DFT results

Compound & Space group & Functional & Volume [Å³/atom] \\
\hline
BiGa₂Ca₆ & Immm & r2SCAN & 31.5 \\
Ge₃C₃Sb₂ & P3m1 & r²SCAN+rVV10 & 21.6 \\